Within r2SCAN+rVV10, a (010)-oriented surface of ordered In0.5Ga0.5Br2 [P2/c] (2 Br termination above In, from the bulk band edges) is found to have a surface electron affinity of 3.8 eV.

A (10-2)-oriented surface of calcium manganese fluoride (CaMnF5) [C2/c] (F termination above CaMnF3, from the bulk band edges) was studied in r2SCAN+U, where its surface electron affinity equals 4.7 eV.